| Compound | Space group | Method | Result |
|---|---|---|---|
| tetragonal Hf₂Rh₂Ag | P4/mbm, tetragonal | r²SCAN | field gradient Vzz (Ag) 12.8 ×10²¹ V/m²; field gradient's asymmetry (Ag) 0.00 |
| tetragonal BaSeS₂ | P-42₁m, tetragonal | r2SCAN+rVV10 | field gradient Vzz (S) 24.0 ×10²¹ V/m²; field gradient's asymmetry (S) 0.15; quadrupole coupling size (S) 40.3 MHz; highest NQR line (S) 20.2 MHz |